Q: What does r2SCAN give for Nb12In3Si (space group Pmmm)?
A: The cell volume (16 atoms) is 291.0 Å³ and the volume per atom is 18.19 Å³.

Q: What does GFN1-xTB (tight binding) give for Si3C5 (space group P-43m)?
A: The unit cell volume (Z = 1) is 77.22 Å³ and the volume per atom is 9.652 Å³.

Task: estimate the LDA result for Co2MnGe (space group Fm-3m).
Answer: cell volume (Z = 4) 175.2 Å³ and volume per atom 10.95 Å³

Task: estimate the PBEsol result for LaLu3Al4O12 (space group Im-3m).
Answer: conventional cell volume 399.8 Å³ and number of atoms in the cell 40

Task: estimate the HSE06 result for MgHg2Pb2Te5 (space group Imm2).
Answer: unit cell volume 791.6 Å³ and number of atoms in the cell 20

Q: What does rVV10 give for CuS2C2O6F6 (space group P-1)?
A: The unit cell volume (17 atoms) is 217.4 Å³.

Task: estimate the PBE+rVV10L result for CdI2-type HfSe2.
Answer: cell volume 76.08 Å³ and number of atoms in the cell 3

Task: estimate the rev-vdW-DF2 result for CrO2Cl2 (space group P21).
Answer: unit cell volume 210.0 Å³ and number of formula units Z 2

Q: What does r2SCAN+D4 give for Si5Te8I2Br2 (space group P1)?
A: The volume of the conventional unit cell is 626.8 Å³ and the number of atoms in the cell is 17.

Task: estimate the r2SCAN result for LiCuH2 (space group R-3m).
Answer: unit-cell volume (hexagonal axes, Z = 3) 89.04 Å³ and volume per atom 7.420 Å³

Task: estimate the r2SCAN+rVV10 result for Tl2FeGaSe4 (space group P-4m2).
Answer: cell volume V (8 atoms) 203.0 Å³

Task: estimate the PBEsol result for NbN (space group I41md).
Answer: unit-cell volume (8 atoms) 85.20 Å³ and volume per atom 10.65 Å³

Q: What does PBE give for NbOs2Al (space group Fm-3m)?
A: The cell volume (16 atoms) is 239.7 Å³.

Task: estimate the PBE result for YIn3N4 (space group Pm-3m).
Answer: cell volume V (8 atoms) 108.7 Å³

Q: What does r2SCAN+rVV10 give for ordered HgSe0.2S0.8 (space group P3m1)?
A: The unit cell volume (20 atoms) is 525.4 Å³ and the volume per atom is 26.27 Å³.

Q: What does PBEsol give for Cr2Se3 (space group R-3c)?
A: The cell volume V (hexagonal axes) is 572.6 Å³, the number of formula units Z is 6 and the volume per atom is 19.09 Å³.

Task: estimate the PET-MAD-S 1.6 (machine-learned potential) result for IrPtCu2Al8 (space group P422).
Answer: conventional cell volume 183.0 Å³, number of atoms in the cell 12 and volume per atom 15.25 Å³

Q: What does r2SCAN+rVV10 give for LaAgOS (space group P4/nmm)?
A: The conventional cell volume is 148.0 Å³ and the number of formula units Z is 2.

Task: estimate the PET-OMat-S (machine-learned potential) result for FePt2Pd (space group P4/mmm) (remark: not the ground state).
Answer: volume of the unit cell (Z = 1) 59.20 Å³

Task: estimate the SevenNet-0 (machine-learned potential) result for SrSbBr (space group Fmmm).
Answer: unit cell volume (24 atoms) 831.2 Å³

Task: estimate the PBE result for PbZnTe2 (space group R-3m).
Answer: conventional cell volume (hexagonal axes) 351.8 Å³ and number of formula units Z 3

Q: What does r2SCAN+rVV10 give for HfMoO4 (space group Cmmm)?
A: The cell volume is 143.4 Å³, the number of atoms in the cell is 12 and the volume per atom is 11.95 Å³.

Task: estimate the r2SCAN result for K2(H6TeO6)(SeO4) (space group C2/c).
Answer: unit cell volume (Z = 4) 983.2 Å³

Task: estimate the r2SCAN+U result for KVMoF6 (space group P42/mmc).
Answer: unit cell volume 282.2 Å³, number of formula units Z 2 and volume per atom 15.68 Å³